Computed values

Ca3Ni7SiGe (space group R3m)
functional: HISS
calculated band gap Eg: 0.00 eV

Bi2 Hf3 Te2 (space group C2/m, No. 12)
functional: r²SCAN+rVV10
imaginary dielectric function ε2 (interband only) at 3 eV: 12
imaginary dielectric function ε2 (interband only) at 5 eV: 11

Bi2 Sb1 Zr3 (space group Cmcm, No. 63)
functional: r²SCAN+rVV10
density of states at the Fermi level: 0.56 per eV per atom

As4 Mo3 Ti1 (space group Pm, No. 6)
functional: r²SCAN
As 4p PDOS per atom integrated over occupied states: 3.5
EF-referenced center of mass of the occupied As 4p partial DOS: -4.17 eV

Hg2 Pb1 Rb2 Se4 (space group C2/m, No. 12)
functional: HSE
calculated band gap Eg: 1.50 eV

Ca3 In3 Ir1 Sn2 (space group P6̄2m, No. 189)
functional: r²SCAN
L* value: 79
CIELAB a* (+ red, − green): -4
color parameter b*: 9
C*: 10

monoclinic indium germanate
functional: r²SCANh
net magnetic moment μ: 0.00 Bohr magnetons per atom

L12 FePt₃
functional: MVS
remark: not the ground state
average DOS within approximately ±0.4 eV of the Fermi level: 0.712 states/eV per atom
spin polarization near EF: -56.34 %
maximum spin magnetic moment on a single atom: 3.486 Bohr magnetons
expt.: ordered moment 3.3 μB (Cu3Au type, for Fe, 0 K, saturation moment)

Hg1 In2 O6 Zn2 (space group R3m, No. 160)
functional: MACE-MPA-0 (machine-learned potential)
remark: doubtful: the cell is unstable against strain in DFT
elastic stiffness coefficient c44: 18.55 GPa
νH: 0.391
longitudinal sound velocity vl (polycrystalline): 4.772 km s⁻¹
polycrystalline transverse sound velocity: 2.017 km s⁻¹
Debye temperature from elastic constants: 280.1 K

Nb2WZn (space group P4/mmm)
functional: GGA-PBEsol
remark: without LO-TO splitting
highest Γ-point phonon frequency: 230 cm^-1

HfTaNiP (space group P21/m)
functional: r²SCAN
C11: 381 GPa
C12: 140 GPa
C13: 119 GPa
C22: 339 GPa
C23: 173 GPa
C33: 306 GPa

Al1 F6 Li1 Rb2 (space group P3̄m1, No. 164), ε_biax = -3% in the (112̄0) plane, all other strains zero
functional: PET-MAD-S 1.6 (machine-learned potential)
softest optical mode frequency at q = 0 (negative if unstable): 70.15 cm^-1

hexagonal gallium nitride, pair made of a substitutional cadmium impurity at the gallium site and a substitutional silicon impurity at the gallium site
functional: HSE
magnetic moment (q = +1): 1 Bohr magnetons
magnetic moment (q = 0): 0 Bohr magnetons

Sn3As4 (space group P-43m), electrons
functional: r²SCAN+SOC
remark: The undoped crystal's own electrons and holes change the coefficient by 10 μV/K or more up to 10¹⁸ per cm³ at 900 K, and the second set's often at heavier doping and lower temperature too. Those values hang on the gap, and on giving electrons and holes the same relaxation time. r2SCAN usually makes a gap too narrow. HSE06 gives these bands a gap of 1.09 eV
thermoelectric power at 600 K and a carrier density of 1e+18 cm⁻³: -536 uV/K
thermoelectric power at 600 K and a carrier density of 1e+19 cm⁻³: -342 uV/K
thermoelectric power at 600 K and a carrier density of 1e+20 cm⁻³: -170 uV/K
thermoelectric power at 600 K and a carrier density of 1e+21 cm⁻³: -70 uV/K

Ba1 Ge2 Ru2 Sr1 (space group P4mm, No. 99)
functional: r²SCAN
Ru–Ge nearest-neighbor distance: 2.48 Å
Sr–Ru nearest-neighbor distance: 3.14 Å
Ba–Ru nearest-neighbor distance: 3.30 Å

Cu1 Ni2 Y2 (space group Immm, No. 71)
functional: PET-OMat-S (machine-learned potential)
average volume per atom: 18.0 Å^3/atom

B6 Ba2 Mg1 O12 (space group R3̄, No. 148), substitutional fluorine impurity at the oxygen site, Wyckoff position 18f (0.01, 0.77, 0.08)
functional: HSE
(+/-) transition level above the valence band: 4.99 eV
(+/-) transition level below the conduction band: 2.20 eV

Cd1 S1 Te4 Zn4 (space group Imm2, No. 44), conduction-band electrons
functional: r²SCAN+SOC
maximum power factor per unit relaxation time (PF/τ) at room temperature: 1.4 ×10¹⁰ W/(m K² s)
maximum power factor per unit relaxation time (PF/τ) at 600 K: 5.1 ×10¹⁰ W/(m K² s)
maximum power factor per unit relaxation time (PF/τ) at 900 K: 11 ×10¹⁰ W/(m K² s)

Mg1 Ti1 Zr2 (space group P4/mmm, No. 123)
functional: DFT-LDA
average volume per atom: 20.4 Å^3/atom

amorphous Ti62Hf30Ta8 oxide
functional: r²SCAN+rVV10
remark: a learned potential made the glass
harmonic heat capacity at 500 K: 0.513 J/(g K)
harmonic heat capacity at 600 K: 0.532 J/(g K)

Cl7 Cs3 U1 (space group Cm, No. 8)
functional: HSE
largest magnitude of the magnetisation integrated over one U-centred atomic sphere: 1.88 Bohr magnetons

Al1 Lu3 O6 (space group Cmc2₁, No. 36), ε_biax = +1.2% in the (100) plane
functional: HSE
calculated lowest direct bandgap: 5.829 eV
energy difference ΔE with respect to the unstrained lattice: 3.494 meV per atom
direction-averaged in-plane stress σip (positive for tension): 3.898 GPa

Co1 Ir1 Ni1 Rh1 (space group R3m, No. 160)
functional: r²SCAN
Ni quadrupolar coupling magnitude: 6.42 MHz
highest Ni NQR frequency: 3.21 MHz

Al1 As4 In3 (space group P3m1, No. 156), ε_biax = +1.5% in the (0001) plane, all other strains zero
functional: r²SCAN
softest optical mode frequency at q = 0 (negative if unstable): 39.09 cm^-1